NiRh2InC in P4/mmm; DFT-r2SCAN; mean atomic volume: 13 Å³/atom
RuNi2Ga3 in P4/mmm; HISS; mean atomic volume: 12 Å³/atom